Computed values

At the DFT-r2SCAN level, Ti4V9 (R-3m) shows a net magnetic moment of 0.00 μB per formula unit.
At the DFT-r2SCAN level, RbBSe3 (#14) shows a net magnetic moment of 0.00 μB per formula unit.
According to DFT-r2SCAN, BeCO3 (#82) has a net magnetic moment of 0.00 μB per formula unit.
According to DFT-HSE06, Ca3FeNb2O9 (P-3m1) (remark: another spin order may be lower) has a net magnetic moment of 4.00 μB per formula unit.
According to DFT (LDA), Ge2VSbTe5 (P3m1) (remark: another spin order may be lower) has a net magnetic moment of 2.08 μB per formula unit.
At the MVS level, the cobalt platinum germanide Co6PtGe4 (#156) (remark: another spin order may be lower) shows a net magnetic moment of 6.88 μB per formula unit.
According to HISS, the thallium praseodymium cadmium selenide TlPrCdSe3 (#63) (remark: another spin order may be lower) has a net magnetic moment of 2.00 μB per formula unit.
At the DFT-HSE06 level, ErSF (#129) (remark: not the ground state) shows a net magnetic moment of 3.00 μB per formula unit.
According to r2SCAN+rVV10, Zn3Si4H4Br6 (#164) has a net magnetic moment of 0.00 μB per formula unit.
At the DFT-r2SCAN level, the Fe-Co compound FeCo2 (#139) shows a net magnetic moment of 6.56 μB per formula unit.
According to DFT-r2SCAN, Li4Si (P-3m1) has a net magnetic moment of 0.00 μB per formula unit.
According to DFT-r2SCAN, NbVB4 (P6/mmm) has a net magnetic moment of 0.00 μB per formula unit.
According to r2SCAN+rVV10, the sodium barium phosphide NaBaP (#129) has a net magnetic moment of 0.00 μB per formula unit.
According to DFT (LDA), TaReS2Se2 (#187) (remark: doubtful: the smearing may have much effect on the result) has a net magnetic moment of 0.00 μB per formula unit.
At the DFT-r2SCAN level, K2P4O11 (#5) shows a net magnetic moment of 0.00 μB per formula unit.
At the DFT (LDA) level, B2 NiMn (Pm-3m) shows a net magnetic moment of 4.09 μB per formula unit.
According to DFT-r2SCAN, the calcium aluminum germanide CaAlGe (#109) has a net magnetic moment of 0.00 μB per formula unit.
At the DFT-r2SCAN level, the Li-Co-Rh compound LiCo2Rh (#6) (remark: the magnetic order is undecided) shows a net magnetic moment of 4.02 μB per formula unit.
According to DFT-PBEsol, the silver cadmium aluminum sulfide AgCd2AlS4 (#121) has a net magnetic moment of 0.00 μB per formula unit.
At the DFT-r2SCAN level, AlTaO4 (I41md) shows a net magnetic moment of 0.00 μB per formula unit.
According to DFT-PBEsol, Ba2LaFeO6 (Fm-3m) (remark: not the ground state) has a net magnetic moment of 3.0 μB per formula unit.
At the DFT-r2SCAN level, Na7Ge2SbO10 (#12) shows a net magnetic moment of 0.00 μB per formula unit.
According to r2SCAN+U, the copper beryllium oxide CuBeO2 (#131) has a net magnetic moment of 0.00 μB per formula unit.
At the r2SCAN+rVV10 level, K8HO3 (#166) shows a net magnetic moment of 0.89 μB per formula unit.
At the DFT-PBE level, UAg2Ge2 (I4/mmm) shows a net magnetic moment of 0.00 μB per formula unit.
According to r2SCAN+rVV10, the barium titanium phosphide Ba4TiP4 (#218) has a net magnetic moment of 0.00 μB per formula unit.
According to DFT-r2SCAN, Gd6PoO12 (R-3) has a net magnetic moment of 0.00 μB per formula unit.
At the DFT (LDA) level, α-MnAs shows a net magnetic moment of 2.56 μB per formula unit.
At the r2SCAN+U level, the potassium manganese palladium chloride K2MnPdCl6 (#14) shows a net magnetic moment of 3.0 μB per formula unit.
According to r2SCAN+rVV10, UFeB4 (Pbam) has a net magnetic moment of 2.76 μB per formula unit.
At the r2SCAN+rVV10 level, TiBeBC (#164) shows a net magnetic moment of 0.00 μB per formula unit.
According to r2SCAN+rVV10, SrCdAs2 (Pnma) has a net magnetic moment of 0.00 μB per formula unit.